First-principles data

1. tetragonal CdHg3S4 in I-42m, tetragonal, H_{i} defect, optimal growth conditions for forming the defect: r²SCAN+rVV10 with HSE06 band edges formation energy with Fermi level at valence band top (charge +1) 0.11 eV, formation energy with Fermi level at valence band top (charge 0) 0.93 eV
2. orthorhombic AuLaBaSeS2 in Cmcm, orthorhombic, Y_{Ba} defect, optimal growth conditions for forming the defect: r²SCAN+rVV10 with HSE06 band edges (remark: further charges may be stable) formation energy with Fermi level at valence band top (charge +1) 0.41 eV, formation energy with Fermi level at valence band top (charge -1) 3.92 eV
3. MgZn7O8 in Cm, N on O's site, site 2a at 0.28 0 0.67, in the growth that favours it most: r²SCAN with HSE06 band edges formation energy with Fermi level at valence band top (charge +2) 2.09 eV, formation energy with Fermi level at valence band top (charge +1) 1.53 eV, formation energy with Fermi level at valence band top (charge 0) 2.39 eV, formation energy with Fermi level at valence band top (charge -1) 4.10 eV
4. trigonal Mg2TeS in P3m1, trigonal, F_{Te} defect, optimal growth conditions for forming the defect: r²SCAN+rVV10 with HSE06 band edges formation energy with Fermi level at valence band top (charge +1) -0.92 eV, formation energy with Fermi level at valence band top (charge -1) 3.43 eV
5. orthorhombic AlGaInSb3 in Imm2, orthorhombic, V_{Sb} defect, 2b (0 0.5 0.91), allowed μ_i giving the lowest defect E_form: r²SCAN+rVV10 with HSE06 band edges (remark: further charges may be stable) formation energy with Fermi level at valence band top (charge +1) 1.80 eV, formation energy with Fermi level at valence band top (charge 0) 2.14 eV, formation energy with Fermi level at valence band top (charge -1) 2.41 eV, formation energy with Fermi level at valence band top (charge -2) 3.15 eV, formation energy with Fermi level at valence band top (charge -3) 4.31 eV
6. orthorhombic GeSe2 in Fdd2, orthorhombic, V_{Se} defect, 16b (0.05 0.07 0.21), allowed μ_i giving the lowest defect E_form: r²SCAN+rVV10 with HSE06 band edges (remark: further charges may be stable; From another starting structure this defect rearranged the whole cell, so a lower form exists, its energies are upper limits, and its levels may be wrong) formation energy with Fermi level at valence band top (charge +2) 0.18 eV, formation energy with Fermi level at valence band top (charge +1) 0.74 eV, formation energy with Fermi level at valence band top (charge 0) 1.15 eV, formation energy with Fermi level at valence band top (charge -1) 2.85 eV, formation energy with Fermi level at valence band top (charge -2) 4.80 eV
7. rhombohedral Ga3O7P in R3m, rhombohedral, Si_{Ga} defect, optimal growth conditions for forming the defect: r²SCAN with HSE06 band edges formation energy with Fermi level at valence band top (charge +1) -2.62 eV, formation energy with Fermi level at valence band top (charge 0) 2.75 eV, formation energy with Fermi level at valence band top (charge -1) 8.66 eV
8. luzonite-type Ga3InP4, V_{P} defect, optimal growth conditions for forming the defect: r²SCAN with HSE06 band edges formation energy with Fermi level at valence band top (charge +3) 1.51 eV, formation energy with Fermi level at valence band top (charge +2) 1.66 eV, formation energy with Fermi level at valence band top (charge +1) 1.58 eV, formation energy with Fermi level at valence band top (charge 0) 2.58 eV, formation energy with Fermi level at valence band top (charge -1) 3.80 eV, formation energy with Fermi level at valence band top (charge -2) 5.38 eV